Computed values

Sr3TaN3 in P63/m by r2SCAN shifted to the HSE06 gap => long-wavelength refractive index 2.68, ε_∞ 7.19, birefringence in the long-wavelength limit 0.879, optical birefringence at 589 nm 1.188, photon energy at which the direct absorption coefficient reaches 1 μm⁻¹ 1.52 eV
Tl3Y2BiS6 in C2/m by r2SCAN+rVV10 shifted to the HSE06 gap => long-wavelength refractive index 2.85, ε_∞ 8.14, index of refraction at 589 nm 3.21, birefringence in the long-wavelength limit 0.058, optical birefringence at 589 nm 0.076, photon energy at which the direct absorption coefficient reaches 1 μm⁻¹ 2.44 eV
GaPO3S in P1 by r2SCAN shifted to the HSE06 gap => long-wavelength refractive index 1.75, ε_∞ 3.05, index of refraction at 589 nm 1.77, birefringence in the long-wavelength limit 0.196, optical birefringence at 589 nm 0.215, Abbe number 41
Rb2MnBr4 in P21/m by r2SCAN+U+rVV10 shifted to the HSE06 gap => long-wavelength refractive index 1.70, ε_∞ 2.90, index of refraction at 589 nm 1.73, birefringence in the long-wavelength limit 0.015, optical birefringence at 589 nm 0.016, Abbe number 33
CdNiIO6 in P-31c by r2SCAN shifted to the HSE06 gap => long-wavelength refractive index 2.14, ε_∞ 4.57, index of refraction at 589 nm 2.27, birefringence in the long-wavelength limit 0.284, optical birefringence at 589 nm 0.365, photon energy at which the direct absorption coefficient reaches 1 μm⁻¹ 2.50 eV
Sr7CaTi8O24 in Pm-3m by r2SCAN shifted to the HSE06 gap => long-wavelength refractive index 2.23, ε_∞ 4.95, index of refraction at 589 nm 2.31, Abbe number 18, photon energy at which the direct absorption coefficient reaches 1 μm⁻¹ 3.74 eV, calculated onset energy in excess of the band gap E_g 0.39 eV
Ca3Co3(AsO4)4 in P21/c by r2SCAN+U shifted to the HSE06 gap => long-wavelength refractive index 1.76, ε_∞ 3.10, index of refraction at 589 nm 1.79, birefringence in the long-wavelength limit 0.023, optical birefringence at 589 nm 0.025, Abbe number 42
FeH2P3O10 in P21/c by r2SCAN+U shifted to the HSE06 gap => long-wavelength refractive index 1.62, ε_∞ 2.63, index of refraction at 589 nm 1.65, birefringence in the long-wavelength limit 0.038, optical birefringence at 589 nm 0.043, Abbe number 37
CsWAsO6 in Ima2 by r2SCAN shifted to the HSE06 gap => long-wavelength refractive index 2.09, ε_∞ 4.36, index of refraction at 589 nm 2.16, birefringence in the long-wavelength limit 0.060, optical birefringence at 589 nm 0.079, Abbe number 22
KTl2Sc3F12 in R-3m by r2SCAN shifted to the HSE06 gap => long-wavelength refractive index 1.56, ε_∞ 2.43, index of refraction at 589 nm 1.58, birefringence in the long-wavelength limit 0.048, optical birefringence at 589 nm 0.051, Abbe number 49
C6H9ClN4O5 in P-1 by r2SCAN+rVV10 shifted to the HSE06 gap => long-wavelength refractive index 1.71, ε_∞ 2.93, index of refraction at 589 nm 1.74, birefringence in the long-wavelength limit 0.304, optical birefringence at 589 nm 0.334, Abbe number 32
MnB12H12 in C2/m by r2SCAN+rVV10 shifted to the HSE06 gap => long-wavelength refractive index 1.88, ε_∞ 3.55, index of refraction at 589 nm 1.92, birefringence in the long-wavelength limit 0.103, optical birefringence at 589 nm 0.116, Abbe number 38